DFT results

Q: What does r2SCAN+rVV10 give for La2Co3 (P-3m1)?
A: The energy of formation is -0.01 eV/atom.

Task: estimate the HSE06 hybrid DFT result for Co3Ni3Cu (Cm) (remark: doubtful: it includes the strain energy of another functional's geometry).
Answer: energy of formation -0.05 eV/atom

Task: estimate the r2SCAN meta-GGA result for Sc2NiPt (Amm2).
Answer: energy of formation -0.86 eV/atom

Q: What does DFT-LDA give for SiGe13 (I-4m2) (remark: doubtful: it includes the strain energy of another functional's geometry)?
A: The energy of formation is 0.01 eV/atom.

Q: What does DFT (PBEsol) give for La4GaPS2 (P2/m)?
A: The energy of formation is -1.60 eV/atom.

Task: estimate the DFT (PBEsol) result for BaAg2Si (R3m).
Answer: energy of formation -0.19 eV/atom

Q: What does r2SCAN+rVV10 give for Ti2Au5As2 (Cmcm)?
A: The energy of formation is -0.44 eV/atom.

Task: estimate the r2SCAN meta-GGA result for Mo4Fe3 (P6/mmm).
Answer: energy of formation 0.14 eV/atom